La3Si2N3O4 (space group I-4m2, #119) by PET-OMAD-S (machine-learned potential) => conventional cell volume 284.5 Å³, number of formula units Z 2
Ba2LaNbO6 (space group C2/m, #12) by r2SCAN meta-GGA => conventional cell volume (20 atoms) 323.8 Å³
TiNb5Pt2 (space group P-4m2, #115) by r2SCAN meta-GGA => conventional cell volume 136.4 Å³, number of atoms in the cell 8
hexagonal close-packed Ti by SevenNet-l3i5 (machine-learned potential) => conventional cell volume (2 atoms) 34.73 Å³, volume per atom 17.36 Å³
K2NaAlH6 (space group Fm-3m) by DFT (PBEsol) => conventional cell volume 513.9 Å³, number of formula units Z 4
CaGa (space group Cmcm, #63) by r2SCAN meta-GGA => conventional cell volume 205.8 Å³, number of atoms in the cell 8
LiNd4Ge4 (space group Pnma) by r2SCAN meta-GGA => conventional cell volume 904.0 Å³, number of atoms in the cell 36
AgCuSe (space group P4/nmm, #129) by r2SCAN meta-GGA => conventional cell volume (Z = 2) 105.3 Å³, volume per atom 17.55 Å³